Simulation summary

Q: What does r²SCAN give for the (11-1) surface of ZrCd7Sb16 (space group C2) (remark: perhaps lowered by a distortion)?
A: The surface energy σ is 0.32 J/m2.

Q: What does r²SCAN give for the (112) surface of MgAg3 (space group I4/mmm)?
A: The surface energy σ is 0.94 J/m2.

Task: estimate the r²SCAN result for orthorhombic Y4Ga2O (110) (space group #64).
Answer: surface energy σ 1.10 J/m2

Task: estimate the r²SCAN result for B2 HfRh (110).
Answer: surface energy σ 1.56 J/m2